First-principles data

## In6PSb5 [C222], +2.25% [100]/[010] shear strain
DFT (r2SCAN) results
lowest optical phonon at the zone centre (negative if imaginary): 40.35 cm⁻¹

## Al2ZnGeO6 [R3]
SevenNet-0 (machine-learned potential) results
lowest optical phonon at the zone centre (negative if imaginary): 123.5 cm⁻¹

## CuLuSe2 [P3m1], fixed CuGaSe2 cell
DFT (PBEsol) results
lowest optical phonon at the zone centre (negative if imaginary): 52.00 cm⁻¹

## Ni3PdIn4 [Im-3m]
DFT (PBEsol) results
lowest optical phonon at the zone centre (negative if imaginary): 46.81 cm⁻¹

## InAl3N2As2 [P3m1]
DFT (r2SCAN) results
lowest optical phonon at the zone centre (negative if imaginary): 53.07 cm⁻¹

## L12 YPt3 [Pm-3m]
PET-MAD-S 1.6 (machine-learned potential) results
lowest optical phonon at the zone centre (negative if imaginary): 109.4 cm⁻¹

## GaAl2BAs4 [P3m1], fixed GaAl2BP4 cell
DFT (PBEsol) results
lowest optical phonon at the zone centre (negative if imaginary): 20.80 cm⁻¹

## Pb2Sn2SeTe3 [R3m], -1% (0001) biaxial strain
hybrid DFT (HSE06) results
lowest optical phonon at the zone centre (negative if imaginary): 29.84 cm⁻¹